Simulation summary

At the PET-OMat-S (machine-learned potential) level, Ta5Mn4Ni [P4/mmm] shows a unit cell volume (Z = 1) of 143.8 Å³ and a volume per atom of 14.38 Å³.

At the hybrid DFT (HSE06) level, Ca4CdPb2 [R-3m, no. 166] shows a unit cell volume (hexagonal axes) of 686.4 Å³ and a number of atoms in the cell of 21.

At the DFT (r2SCAN) level, Hf2Al3 [Fdd2, no. 43] shows a cell volume V (Z = 8) of 716.4 Å³.

At the DFT (PBEsol) level, Ti4CrGa14Ge [I4/m] shows a unit-cell volume (Z = 2) of 598.8 Å³.

According to PBE+D3(BJ)+SOC, CdI2-type MgI2 [P-3m1, no. 164] has a unit-cell volume of 100.7 Å³, a number of atoms in the cell of 3 and a volume per atom of 33.58 Å³.

At the r2SCAN+rVV10 level, Cs2SiP2 [Ibam] shows a unit cell volume (Z = 4) of 647.0 Å³.

At the LAK level, Zn2SSe [P-4m2, no. 115] shows a unit cell volume of 87.94 Å³ and a number of formula units Z of 1.

According to DFT (PBEsol), GeO2 [C2/m, no. 12] has a unit cell volume (18 atoms) of 178.2 Å³.